compound, symmetry, method, result
SrDyIO6, P-31c, r2SCAN, "hole effective mass in the ab plane 5.0 m_e; m*h,∥c 10 m_e"
C16H15ClN4O2, P-1, r2SCAN+rVV10, effective mass of holes at an angle of 4° to [11−1] 3.2 m_e; effective mass of holes at an angle of 25° to [1−11] 40 m_e
Ag1 S2 Sc1, R-3m, r2SCAN, "hole effective mass in the ab plane 0.54 m_e; m*h,∥c 0.72 m_e"
Br5 In1 Sn2, I4/mcm, r2SCAN+rVV10, "hole effective mass in the ab plane 0.98 m_e; m*h,∥c 1.3 m_e"
Cl7 Se1 V3, Cm, r2SCAN+U+rVV10, "m*h,∥c 2.7 m_e; hole mass along the b-axis 7.5 m_e"
C4 Cd1 Hg1 N4 Se4, I-4, r2SCAN, "hole effective mass in the ab plane 9.4 m_e; m*h,∥c 4.8 m_e"
Cs2 O4 Pb1 Zn1, I-4, r2SCAN, "hole effective mass in the ab plane 2.8 m_e; m*h,∥c 1.2 m_e"
sodium cerate, C2/m, r2SCAN, hole band mass in a direction inclined at 12° to [100] 2.2 m_e; hole mass along the b-axis 3.7 m_e; effective mass of holes at 12° to the ab-plane normal 9.6 m_e
C10H28Cl2N2O2S2, P-1, r2SCAN+rVV10, hole effective mass at 9° from the b axis 2.0 m_e; effective mass of holes at 13° to the bc-plane normal 14 m_e; effective mass of holes at 3° to the ab-plane normal 38 m_e
S4 Sr1 Tl2 U1, P2/m, r2SCAN+rVV10, hole mass along the b-axis 0.92 m_e; hole effective mass along a 12 m_e
Br5 Cs1 In4, I4/mmm, r2SCAN+rVV10, "hole effective mass in the ab plane 0.42 m_e; m*h,∥c 34 m_e"
La1 S4 Tl5, C2/m, r2SCAN+rVV10, hole mass along the b-axis 0.25 m_e; effective mass of holes at 7° to the ab-plane normal 0.31 m_e; hole band mass in a direction inclined at 7° to [100] 1.8 m_e
lead titanate, C2/c, r2SCAN, hole band mass in a direction inclined at 3° to [100] 0.92 m_e; hole mass along the b-axis 2.1 m_e; effective mass of holes at 3° to the ab-plane normal 2.6 m_e
Ce2 O6 Th1, I4/mmm, r2SCAN, "hole effective mass in the ab plane 1.4 m_e; m*h,∥c 4.9 m_e"
C15H12N2O2S, P21, r2SCAN+rVV10, hole mass along the b-axis 19 m_e
barium manganite, P-6m2, r2SCAN+U, "hole effective mass in the ab plane 3.5 m_e; m*h,∥c 8.8 m_e"
As2 Ge1 Sr1, C2/c, r2SCAN+rVV10, hole mass along the b-axis 0.93 m_e; hole band mass in a direction inclined at 2° to [100] 1.2 m_e; effective mass of holes at 2° to the ab-plane normal 2.0 m_e
Ba2MnO4, I4/mmm, r2SCAN+U, "hole effective mass in the ab plane 2.4 m_e; m*h,∥c 1.1 m_e"
Na2 O6 Te1 Zn2, C2/m, r2SCAN, hole mass along the b-axis 1.7 m_e; effective mass of holes at 16° to the bc-plane normal 5.4 m_e; effective mass of holes at 16° to the c-axis 18 m_e
GaV2O5, P-1, r2SCAN+U, hole effective mass along a 7.6 m_e
γ-tricalcium phosphate, -, r2SCAN, "hole effective mass in the ab plane 4.2 m_e; m*h,∥c 2.5 m_e"
Ca3 In2 Sb4, Pnnm, r2SCAN+rVV10, "hole effective mass along a 0.11 m_e; hole mass along the b-axis 0.35 m_e; m*h,∥c 0.51 m_e"
Bi2 Br7 Rb1, P-1, r2SCAN+rVV10, effective mass of holes at an angle of 23° to [110] 3.9 m_e; effective mass of holes at an angle of 12° to [1−10] 4.5 m_e; effective mass of holes at 13° to the ab-plane normal 6.8 m_e
Br6 Rb1 Sn1 Tb1, P312, r2SCAN+rVV10, "hole effective mass in the ab plane 4.8 m_e; m*h,∥c 5.1 m_e"